Computed values

According to rev-vdW-DF2, WMoO4 (Amm2) (remark: doubtful) has an effective mass of electrons of 0.64 mₑ.
According to r²SCAN, GaZnMgBa (R3m) has a principal EFG component Vzz at the Ba site of -8.71 ×10²¹ V/m², a ηQ(Ba) of 0.00, an absolute value of eQV_zz/h at the barium nucleus of 49.7 MHz, a highest NQR transition frequency for Ba of 24.9 MHz, a principal EFG component Vzz at the Mg site of 1.90 ×10²¹ V/m² and a ηQ(Mg) of 0.00.
At the r²SCAN level, Co5Se8 (F-43m) shows a second-order elastic constant C11 of 109 GPa, a second-order elastic constant C12 of 50.0 GPa and a second-order elastic constant C44 of 34.0 GPa.
At the r2SCAN+D4 level, tungstenite (tungsten disulfide) (P63/mmc) shows a layer exfoliation energy of 20.7 meV/Å^2, a monolayer ionization potential of 5.932 eV, a net sheet magnetisation of a free-standing layer of 0 μB per nm², a calculated offset of the lowest direct gap above the band gap Eg in a free-standing single layer of 0.00 eV and a calculated band gap increase from bulk to freestanding monolayer of 0.78 eV.
According to strained cells' levels (r2SCAN, without spin-orbit coupling), BaB2Se6 (Cmce) (temperature: 300, bands: hse06, carriers: holes, doping: 19) has a DP constant for holes of 1.6 eV.
According to r2SCAN and r2SCAN+rVV10, Bi2Hg3S2Cl8 (C2/m) has an ωLO,max of 355 cm-1.
According to r²SCAN, IrCr7 (P4/mmm) (in the Co7Ir lattice) (remark: doubtful: it relaxed to a cell whose proportions differ from the given one's by over 8%) has a mean density of states in a window of roughly ±0.2 eV centred on EF of 1.133 states/eV per atom.
At the MS0 level, Ag2AsSe3 (Imm2) shows a mean density of states in a window of roughly ±0.2 eV centred on EF of 0.423 states/eV per atom.
At the r2SCAN with HSE06 band edges level, the Bi_N defect in antiperovskite BiMg3N shows a PL band width W(300 K) for electron capture by the +1 state of 0.30 eV.
According to PBEsol, Rh2Mo (Cmcm) has a mean density of states in a window of roughly ±0.4 eV centred on EF of 0.778 states/eV per atom.
According to r²SCAN, TiNb5Sn2 (P-4m2) has a DOS at EF of 1.31 per eV per atom.
According to r²SCAN, ScBiCa2O6 (P21/c) has a net magnetization of 0.00 μB per atom.